First-principles data

Cd<sub>2</sub>Hg<sub>2</sub>SSe<sub>2</sub>Te (C2) was studied in GGA-PBEsol, where its unit cell volume equals 462.3 Å³ and its number of formula units Z equals 2. Within GGA-PBEsol, ZnGa<sub>2</sub>SnN<sub>4</sub> (I-42m) is found to have a unit cell volume (Z = 2) of 197.4 Å³.